Within r2SCAN meta-GGA, YZn5 [P6/mmm] is found to have a shear modulus G of 57.1 GPa, a modulus of elasticity in tension of 142 GPa, a Poisson's ratio of 0.24, a density ρ of 6.96 g/cc, an inverse volume compressibility of 91.7 GPa and an A$_U$ of 0.17.

Within r2SCAN+rVV10, TlScZrSe$_5$ [Cmcm] is found to have a shear modulus G of 19 GPa and a modulus of elasticity in tension of 50 GPa.

Within r2SCAN meta-GGA, Sc$_3$GaS$_2$ [Immm] is found to have a shear modulus G of 59.4 GPa, a modulus of elasticity in tension of 146 GPa, a Poisson's ratio of 0.23, a density ρ of 3.97 g/cc, an inverse volume compressibility of 91.1 GPa and an A$_U$ of 0.71.

Within r2SCAN meta-GGA, Ba$_2$Ag$_4$Ga$_3$Sn [P$\bar{4}$m2] is found to have a shear modulus G of 17.0 GPa, a modulus of elasticity in tension of 46.3 GPa, a Poisson's ratio of 0.36, a density ρ of 7.07 g/cc, an inverse volume compressibility of 54.7 GPa and an A$_U$ of 1.3.